Simulation summary

* Gd3ScO6 (Cmc21): r2SCAN and HSE06 (remark: signs depend on the cell's orientation) e15 component of the piezoelectric stress tensor 0.07 C m⁻², e24 component of the piezoelectric stress tensor 0.43 C m⁻², e31 component of the piezoelectric stress tensor -0.25 C m⁻², e32 component of the piezoelectric stress tensor 0.41 C m⁻², e33 component of the piezoelectric stress tensor 0.07 C m⁻²
* ZnInF4 (P1): r2SCAN (remark: signs depend on the cell's orientation) e21 component of the piezoelectric stress tensor -0.13 C m⁻², e22 component of the piezoelectric stress tensor -0.17 C m⁻², e23 component of the piezoelectric stress tensor -0.47 C m⁻², e24 component of the piezoelectric stress tensor 0.22 C m⁻², e25 component of the piezoelectric stress tensor 0.09 C m⁻², e26 component of the piezoelectric stress tensor 0.16 C m⁻²
* CuAu-ordered CuInS2 (P-4m2): r2SCAN (remark: signs depend on the cell's orientation) e15 component of the piezoelectric stress tensor -0.34 C m⁻², e31 component of the piezoelectric stress tensor -0.15 C m⁻²
* ZnS (P3m1): r2SCAN (remark: signs depend on the cell's orientation) e15 component of the piezoelectric stress tensor -0.08 C m⁻², e22 component of the piezoelectric stress tensor -0.07 C m⁻², e31 component of the piezoelectric stress tensor -0.09 C m⁻², e33 component of the piezoelectric stress tensor 0.16 C m⁻²
* V6O7F5 (P1): r2SCAN+U and HSE06 (remark: signs depend on the cell's orientation) e31 component of the piezoelectric stress tensor -0.34 C m⁻², e32 component of the piezoelectric stress tensor 0.07 C m⁻², e33 component of the piezoelectric stress tensor -0.35 C m⁻², e34 component of the piezoelectric stress tensor -0.06 C m⁻², e35 component of the piezoelectric stress tensor 0.17 C m⁻², e36 component of the piezoelectric stress tensor -0.11 C m⁻²
* YBiNi2O6 (R3): r2SCAN+U and HSE06 (remark: signs depend on the cell's orientation) e11 component of the piezoelectric stress tensor -0.34 C m⁻², e14 component of the piezoelectric stress tensor -0.04 C m⁻², e15 component of the piezoelectric stress tensor 0.13 C m⁻², e22 component of the piezoelectric stress tensor 0.22 C m⁻², e31 component of the piezoelectric stress tensor -0.43 C m⁻², e33 component of the piezoelectric stress tensor -1.41 C m⁻²